Ce3 Li1 Na3 S8 in R-3m
functional: HSE
calculated band gap: 1.76 eV

Br9 Cs3 Rb1 Sc2 in P-3m1
functional: r2SCAN+rVV10
total magnetic moment per atom: 0.07 Bohr magnetons per atom

AlN(10-10) contacted by Ni3Si
functional: r²SCAN
specific interface energy γ_i: 2.50 J m-2

Ce1 F8 Li2 U1 in I-4
functional: r2SCAN+U
minimum Li–F interatomic distance: 1.89 Å
minimum Ce–F interatomic distance: 2.38 Å
minimum U–F interatomic distance: 2.39 Å

Ir1 Nb1 Pt1 Rh1 in Pmmm
functional: r²SCAN
plasma frequency ω_p: 4.92 eV
√⟨v_F²⟩: 4.57 ×10⁵ m/s
product of resistivity and mean free path: 10.4 ×10⁻¹⁶ Ω m²
lowest Drude plasma frequency: 4.74 eV
maximum plasma frequency: 5.08 eV
electrical resistivity times electron mean free path (ρ·λ) for transport along the best axis: 9.65 ×10⁻¹⁶ Ω m²

O2 Sr1 Zn1 in P3_121, temp. 300 K
functional: r²SCAN
lattice contribution to the thermal conductivity along a within one grain of size 100 nm: 1.6 W/mK
grain-interior phonon thermal conductivity parallel to b at 100 nm grain size: 1.6 W/mK
lattice thermal conductivity along the c axis within a single 100 nm grain: 1.9 W/mK

MgBeSe2 in I-42d, Al on Be's site
functional: r2SCAN with HSE06 band edges
remark: further charges may be stable
E(+/-) - E_VBM: 3.41 eV
E_CBM - E(+/-): 0.24 eV

Ga1 Rh7 in Fm-3m
functional: r²SCAN
per-atom electron population of the occupied Rh(4d) states: 8.2
occupied Rh 4d band centre relative to E_F: -2.92 eV
per-atom electron population of the occupied Ga(4s) states: 1.1
occupied Ga 4s band centre relative to E_F: -7.81 eV
per-atom electron population of the occupied Ga(4p) states: 2.2
occupied Ga 4p band centre relative to E_F: -4.06 eV

Ta1 Zr2 in C2/m
functional: r²SCAN
density of states at the Fermi level with spin-orbit coupling: 0.88 per eV per atom
E_coh with spin-orbit coupling: 6.13 eV per atom

ABW-type LiZnPO4·H2O
functional: r²SCAN
phonon free energy at 50 K: 130 meV atom⁻¹
phonon free energy at 100 K: 129 meV atom⁻¹
phonon free energy at 200 K: 121 meV atom⁻¹
phonon free energy at 298 K: 107 meV atom⁻¹
phonon free energy at 600 K: 35 meV atom⁻¹
phonon free energy at 1000 K: -108 meV atom⁻¹

Br2 Cd1 Cl6 Ga2 in P-3
functional: r2SCAN+rVV10
minimum Ga–Cl interatomic distance: 2.23 Å
minimum Ga–Br interatomic distance: 2.25 Å
minimum Cd–Cl interatomic distance: 2.64 Å

V4InC2S in P-6m2
functional: r²SCAN
optical absorption per unit volume of a small spherical particle in water between 400 and 700 nm: 14 μm²/μm³
optical absorption per unit volume of a small spherical particle in water between 700 and 1350 nm: 5.6 μm²/μm³

Al1 Mn3 Y2 in R-3m
functional: r²SCAN
largest sphere-integrated spin magnetic moment: 3.91 Bohr magnetons

Ca1 O6 Pt3 in Cmmm, interstitial hydrogen atom, under the most favorable growth conditions for the defect
functional: r2SCAN with HSE06 band edges
remark: further charges may be stable
defect formation energy at the valence band maximum (q = +1): 0.39 eV

CaPdVO5 in P-1, at 300 K
functional: r²SCAN
κ_ph ∥ a: 3.1 W/mK
κ_ph ∥ b: 2.7 W/mK
LTC along the c-axis: 3.8 W/mK

F6 Na1 Pu1 Tl1 in P-31c
functional: r2SCAN+U
volume magnetization μ_0M: 0.26 T

HgCoBr4 in P-42c
functional: r2SCAN+U+rVV10
paramagnetic Curie temperature θ_p: -2.7 K

Y2Te3 in R-3m, La on Y's site, in the growth that favours it most
functional: r2SCAN+rVV10 with HSE06 band edges
defect formation enthalpy with the Fermi energy at midgap: 0.97 eV

β-cristobalite SiO2 in I-42d
functional: HSE
calculated band gap: 7.71 eV
measured: SiO2 (quartz, P3121): band gap = 9.0 eV (approximate)

CsRbK2ZnAs2 in R3m
functional: BLYP
m_h* (harmonic average over directions): 1.473 mₑ

ZrNi15Zn4 in P4/mmm
functional: r²SCAN
total magnetic moment per atom: 0.29 Bohr magnetons per atom

YP5O14 in C2/c, (11-1) surface, ending in O over half a plane of O, 2 O and PO, from the bulk band edges
functional: HSE
surface electron affinity χ: 2.93 eV

AgZnCr4Se8 in F-43m
functional: r²SCAN
atomic volume: 21.3 Å³/atom

Ga5 In1 P2 Sb4 in P3m1
functional: N12
formation enthalpy: -0.11 eV per atom

Hf2TiO6 in P21/c, (302) surface
functional: r²SCAN
E_surf: 1.37 J m-2

IrVO5 in C2/c
functional: r²SCAN
density of states at the Fermi level with spin-orbit coupling: 0.15 per eV per atom
E_coh with spin-orbit coupling: 5.21 eV per atom

BaMg2InGe in I4mm
functional: r²SCAN
bulk modulus K: 43 GPa

F6 Pb1 Yb1 in C2/m
functional: r²SCAN
hole effective density of states (Nv) at 300 K: 4.5e+20 cm^-3
splitting between the top valence band and the next same-spin band: 0.15 eV
energy separation between the spin-up and spin-down valence-band maxima: 0.20 eV

K2 P2 Pd1 in Cmcm, p-type transport
functional: r2SCAN with spin–orbit coupling
remark: The undoped crystal's own electrons and holes change the coefficient by 10 μV/K or more up to 10¹⁸ per cm³ at 900 K, and the second set's often at heavier doping and lower temperature too. Those values hang on the gap, and on giving electrons and holes the same relaxation time. r2SCAN usually makes a gap too narrow. HSE06 gives these bands a gap of 1.77 eV
highest power factor normalised by the relaxation time at 300 K: 28 ×10¹⁰ W/(m K² s)
highest power factor normalised by the relaxation time at 600 K: 41 ×10¹⁰ W/(m K² s)
highest power factor normalised by the relaxation time at 900 K: 50 ×10¹⁰ W/(m K² s)

Ba3Pd4Sn2 in C2/m
functional: r²SCAN
Ba 5d PDOS at E_F (states/eV/Ba atom): 0.44
Pd 4d PDOS at E_F (states/eV/Pd atom): 0.27
Sn 5s PDOS at E_F (states/eV/Sn atom): 0.057
Sn 5p PDOS at E_F (states/eV/Sn atom): 0.91

BaZnGaF7 in P21/c
functional: r2SCAN shifted to the HSE06 gap
threshold energy for direct absorption of 1 per micrometer: 8.32 eV
calculated offset of the absorption onset above the band gap: 0.91 eV
threshold energy for direct absorption of 10 per micrometer: 9.00 eV
α_direct at λ = 589 nm: 0.00 per μm
maximum theoretical PV efficiency for a 0.5-micrometer-thick absorber (direct absorption only): 0.0 %

F6 Ni1 Rh1 in R-3, in the ZnRhF6 lattice
functional: HSE
total magnetic moment per atom: 0.38 Bohr magnetons per atom